{"compound": "TiNb2CN2", "space_group": "Imm2", "method": "DFT-PBEsol", "volume of the unit cell [Å³]": 123.6, "number of formula units Z": 2}
{"compound": "rhombohedral Cu3AsSe3S", "space_group": "R3m, #160", "method": "HSE12s", "cell volume (hexagonal axes, Z = 3) [Å³]": 501.4}